## tetragonal LiV2Ru4As (space group P4/mmm)
DFT-r2SCAN results
net moment: 0.00 μB per formula unit

## trigonal BiAlIrO6 (space group P312)
DFT-r2SCAN results
net moment: 0.00 μB per formula unit

## Fe2PtNi (space group Pmmm)
DFT-PBEsol results
net moment: 6.39 μB per formula unit

## orthorhombic Zn2F5 (space group Immm)
r2SCAN+rVV10 results
remark: the magnetic order is undecided
net moment: 0.57 μB per formula unit

## tetragonal ZnMnAs (space group P4/nmm)
DFT-r2SCAN results
net moment: 0.00 μB per formula unit

## trigonal Co4CuIn3 (space group P3m1)
BLYP results
remark: another spin order may be lower
net moment: 5.53 μB per formula unit

## monoclinic Sb2RuFeO6 (space group C2/m)
DFT-PBEsol results
remark: another spin order may be lower
net moment: 4.57 μB per formula unit

## orthorhombic SrTiO2 (space group Pmma)
r2SCAN+U results
net moment: 0.00 μB per formula unit

## triclinic MoMn4B5 (space group P-1)
DFT-r2SCAN results
net moment: 9.52 μB per formula unit

## monoclinic KC4Bi2 (space group P2_1/m)
r2SCAN+rVV10 results
net moment: 0.00 μB per formula unit

## Mn2Sc2S5 (space group C2/m)
r2SCAN+rVV10 results
net moment: 0.00 μB per formula unit

## Zr2Sb (space group I4/mmm)
r2SCAN+rVV10 results
net moment: 0.00 μB per formula unit

## rhombohedral CsPrSe2 (space group R-3m)
DFT-PBE results
remark: 4f moments left out
net moment: 0.00 μB per formula unit

## ZrTi2Ga4 (space group I4/mmm)
DFT-r2SCAN results
net moment: 0.00 μB per formula unit

## rhombohedral Rb4LaCe3Se8 (space group R-3m)
r2SCAN+rVV10 results
net moment: 1.00 μB per formula unit

## β-silyl rubidium
r2SCAN+rVV10 results
net moment: 0.00 μB per formula unit

## AuIn3O6 (space group C2/m)
r2SCAN+rVV10 results
net moment: 0.00 μB per formula unit

## trigonal In2MnGeTe5 (space group P3m1)
rev-vdW-DF2 results
remark: another spin order may be lower
net moment: 4.27 μB per formula unit

## CuIn2TiO6 (space group P1)
r2SCAN+U results
remark: the magnetic order is undecided
net moment: 1.0 μB per formula unit

## cubic W31Ga (space group Fm-3m)
DFT-r2SCAN results
net moment: 0.00 μB per formula unit

## rhombohedral CrVF6 (space group R-3)
r2SCAN+U results
net moment: 5.00 μB per formula unit

## monoclinic V3CrC (space group C2/m)
OFR2 results
net moment: 0.00 μB per formula unit

## trigonal cobalt(IV) oxide (CoO2) (space group P-3c1)
r2SCAN+U+rVV10 results
net moment: 0.00 μB per formula unit

## rhombohedral CaNbO3 (space group R-3c)
DFT-r2SCAN results
net moment: 0.17 μB per formula unit

## trigonal Co3Ag2Cu3 (space group P3m1)
DFT-PBEsol results
remark: another spin order may be lower
net moment: 4.96 μB per formula unit

## NiPdCu3 (space group P-1)
DFT-r2SCAN results
net moment: 0.00 μB per formula unit

## K2Zn13Te14 (space group P42/nmc)
r2SCAN+rVV10 results
net moment: 0.00 μB per formula unit

## rhombohedral Fe3Au3O8 (space group R32)
DFT-PBEsol results
remark: another spin order may be lower
net moment: 7.95 μB per formula unit

## monoclinic GeAs2O5 (space group P2_1)
DFT-r2SCAN results
net moment: 0.00 μB per formula unit

## moncheite (platinum ditelluride)
vdW-DF-cx results
net moment: 0.00 μB per formula unit

## rhombohedral Na3Y3Po2Se4 (space group R3m)
r2SCAN+rVV10 results
net moment: 0.00 μB per formula unit

## brannerite (UTi2O6)
DFT-HSE06 results
net moment: 2.00 μB per formula unit